First-principles data

DFT-r2SCAN run on In0.82Zn0.12Si0.06Ox glass (remark: a learned potential made the glass) finished: static dielectric constant = 14.808
DFT-r2SCAN run on chromium hafnium nitride (CrHfN2) (space group I41/amd, No. 141) finished: wavelength (dip in reflectance) = 510 nm, reflectance (dip in reflectance) = 18 %
DFT-r2SCAN run on Ba2In2O5 (barium indate) (space group Ima2, No. 46) finished: median energy of the optical transitions = 8.174 eV
DFT-r2SCAN run on Bi2O2S (space group P-3m1) finished: quadrupole coupling size (O) = 0.549 MHz, highest NQR line (O) = 0.165 MHz, field gradient Vzz (S) = 2.89 ×10²¹ V/m², field gradient's asymmetry (S) = 0.00, quadrupole coupling size (S) = 4.85 MHz, highest NQR line (S) = 2.42 MHz
r2SCAN+rVV10 run on Os2Cs4OCl10 (space group Pbca, No. 61) finished: energy above hull = 12 meV/atom, cohesive energy = 3.73 eV/atom, density = 4.29 g/cm³, formation energy with spin-orbit coupling = -1.597 eV/atom
r2SCAN shifted to the HSE06 gap run on GdBe2B4O8(BO3) (space group Pna21) finished: onset of direct absorption at 1 per μm = 7.29 eV, theoretical onset above band gap = 0.24 eV, onset of direct absorption at 10 per μm = 9.46 eV, direct absorption at 589 nm = 0.00 per μm, efficiency of an ideal solar cell 0.5 μm thick by direct absorption = 0.0 %
DFT-r2SCAN run on barium platinum arsenide (BaPt2As2) (space group C2/m, No. 12) finished: mean Bader charge (Ba) = 1.42 e, mean Bader charge (Pt) = -0.60 e, mean Bader charge (As) = -0.11 e
r2SCAN+rVV10 run on Cs3BP2 (space group C2/c, No. 15), temperature: 300 K finished: cubic forces at classical thermal displacements percent of harmonic = 23
DFT-HSE06 run on arsenopyrite-type rhodium diphosphide finished: theoretical least direct gap = 1.16 eV
r2SCAN+rVV10 run on orthorhombic ZrSi2(010) on orthorhombic FeP2(101) finished: shortest distance across = 2.50 Å, interface dipole = -1.57 eV
r2SCAN + spin-orbit coupling run on magnesium hafnium sulfide (Mg6HfS8) (space group Fm-3m, No. 225), holes finished: highest power factor over relaxation time (with a coefficient of at least 100 microvolt per K, 300 K) = 14 ×10¹⁰ W/(m K² s)
DFT-r2SCAN run on Rh2InSi (space group Cmcm) finished: nearest neighbours (Rh–Si) = 2.40 Å, nearest neighbours (Rh–In) = 2.83 Å